Computed values

DFT-PBE run on Li2MnF4 [R3m] finished: magnetic moment = 0.00 μB/atom
DFT-r2SCAN run on W3P [I-4] finished: magnetic moment = 0.00 μB/atom
AM05 run on B2 CoGa [Pm-3m], on the lattice of CoAl finished: magnetic moment = 0.00 μB/atom
DFT-r2SCAN run on EuSc3O5 [Cmcm] finished: magnetic moment = 0.00 μB/atom